rubidium metavanadate (RbVO3) in Pbcm, orthorhombic by r2SCAN shifted to the HSE06 gap => energy at which direct absorption first reaches 1 per micrometre 4.74 eV, calculated absorption onset relative to the band gap 0.06 eV, energy at which direct absorption first reaches 10 per micrometre 4.86 eV, α at 589 nm (direct transitions only) 0.00 per μm, limiting efficiency of a 0.5-micrometre-thick solar cell based on the direct absorption spectrum 0.0 %
La7Ta3W4O30 in P-1, triclinic by r2SCAN shifted to the HSE06 gap => energy at which direct absorption first reaches 1 per micrometre 4.96 eV, calculated absorption onset relative to the band gap 0.04 eV, energy at which direct absorption first reaches 10 per micrometre 5.34 eV, α at 589 nm (direct transitions only) 0.00 per μm, limiting efficiency of a 0.5-micrometre-thick solar cell based on the direct absorption spectrum 0.0 %
GdY3V4O16 in C222 by r2SCAN shifted to the HSE06 gap => energy at which direct absorption first reaches 1 per micrometre 4.83 eV, calculated absorption onset relative to the band gap 0.35 eV, energy at which direct absorption first reaches 10 per micrometre 5.23 eV, α at 589 nm (direct transitions only) 0.00 per μm, limiting efficiency of a 0.5-micrometre-thick solar cell based on the direct absorption spectrum 0.0 %
ordered Rb0.5K0.5Br in P4/mmm, tetragonal by r2SCAN+rVV10 shifted to the HSE06 gap => energy at which direct absorption first reaches 1 per micrometre 5.57 eV, calculated absorption onset relative to the band gap 0.01 eV, energy at which direct absorption first reaches 10 per micrometre 6.34 eV, α at 589 nm (direct transitions only) 0.00 per μm, limiting efficiency of a 0.5-micrometre-thick solar cell based on the direct absorption spectrum 0.0 %
weberite-type Gd3NbO7 in C2221, orthorhombic by r2SCAN shifted to the HSE06 gap => energy at which direct absorption first reaches 1 per micrometre 4.70 eV, calculated absorption onset relative to the band gap 0.36 eV, energy at which direct absorption first reaches 10 per micrometre 5.21 eV, α at 589 nm (direct transitions only) 0.00 per μm, limiting efficiency of a 0.5-micrometre-thick solar cell based on the direct absorption spectrum 0.0 %
Ho2HgO4 in C2/m by r2SCAN shifted to the HSE06 gap (remark: 4f levels left out) => energy at which direct absorption first reaches 1 per micrometre 3.89 eV, calculated absorption onset relative to the band gap 0.23 eV, energy at which direct absorption first reaches 10 per micrometre 4.52 eV, α at 589 nm (direct transitions only) 0.00 per μm, limiting efficiency of a 0.5-micrometre-thick solar cell based on the direct absorption spectrum 0.2 %
CsSr2Cr2F11 in I4/mmm, tetragonal by r2SCAN+U shifted to the HSE06 gap => energy at which direct absorption first reaches 1 per micrometre 6.88 eV, calculated absorption onset relative to the band gap 0.93 eV, energy at which direct absorption first reaches 10 per micrometre 6.91 eV, α at 589 nm (direct transitions only) 0.00 per μm, limiting efficiency of a 0.5-micrometre-thick solar cell based on the direct absorption spectrum 0.0 %
K2NaPaO4 in P2/m, monoclinic by r2SCAN shifted to the HSE06 gap => energy at which direct absorption first reaches 1 per micrometre 5.82 eV, calculated absorption onset relative to the band gap 0.78 eV, energy at which direct absorption first reaches 10 per micrometre 6.20 eV, α at 589 nm (direct transitions only) 0.00 per μm, limiting efficiency of a 0.5-micrometre-thick solar cell based on the direct absorption spectrum 0.0 %